First-principles data

YOsIrB₂ (Fdd2) by PBE -> unit cell volume 590.0 Å³, number of formula units Z 8, volume per atom 14.75 Å³
SrMg₂In₃ (P6₃/mmc) by r2SCAN -> unit cell volume (Z = 2) 321.5 Å³
A15 Nb₃Pb by OFR2 -> unit cell volume (Z = 2) 151.4 Å³
UO₂Br₂ (uranyl bromide) (I4/mmm) by r²SCAN+D4 -> unit cell volume 267.4 Å³, number of formula units Z 2
VMoO₅ (vanadyl molybdate) (P4/n) by r²SCAN+U -> unit cell volume 187.9 Å³, number of formula units Z 2
BiIr2O7 (Imma) by r²SCAN+rVV10 -> unit cell volume (40 atoms) 494.4 Å³
ZrSnSi₂O₈ (Immm) by rigid-ion Morse (force field) -> unit cell volume (24 atoms) 247.5 Å³, volume per atom 10.31 Å³
PbO2 (Pnma) by PBE -> unit cell volume (12 atoms) 160.1 Å³
NbNiAuZn (P4mm) by r2SCAN -> unit cell volume (4 atoms) 58.52 Å³
Rb₂LiYCl₆ (Fm3̄m) by SevenNet-l3i5 (machine-learned potential) -> unit cell volume (Z = 4) 1151 Å³
AgIn₃ (Cmmm) by r2SCAN -> unit cell volume 187.7 Å³, number of atoms in the cell 8, volume per atom 23.46 Å³
TiMoCN (P-3m1) by PBEsol -> unit cell volume (Z = 2) 79.61 Å³
Y₆Cu₆In₂Ge (C2/m) by PET-OMAD-S (machine-learned potential) -> unit cell volume (Z = 2) 599.9 Å³
Ba₂ThMn₂As₄ (C2/m) by r2SCAN -> unit cell volume 495.2 Å³, number of formula units Z 2
Ba₅Sb₂OTe (P4/mmm) by PBEsol -> unit cell volume 333.8 Å³, number of atoms in the cell 9
MnFe₄Co₄Ni (P4mm) by PET-OMat-S (machine-learned potential) -> unit cell volume 111.4 Å³, number of formula units Z 1
Sc₂Si₃N₄O₃ (P4̄2₁m) by PBEsol -> unit cell volume 261.1 Å³, number of formula units Z 2
BaNdNpO6 (P-31c) by r2SCAN -> unit cell volume 328.7 Å³, number of formula units Z 2
ZrMnFe (Imma) by r2SCAN -> unit cell volume (12 atoms) 184.0 Å³
LaRhGe₃ (I4mm) by HSE06 -> unit cell volume 196.6 Å³, number of formula units Z 2
L12 Ni3Sn (Pm-3m) by r2SCAN -> unit cell volume 50.16 Å³, number of formula units Z 1, volume per atom 12.54 Å³
SrVO3 (P21/m) by HSE06 -> unit cell volume (10 atoms) 151.6 Å³, volume per atom 15.16 Å³
Ta₂MoCo (Fm3̄m) by r2SCAN -> unit cell volume 249.4 Å³, number of formula units Z 4
SrCu₃Sn₄O₁₂ (Im3̄) by PBEsol -> unit cell volume (Z = 2) 458.0 Å³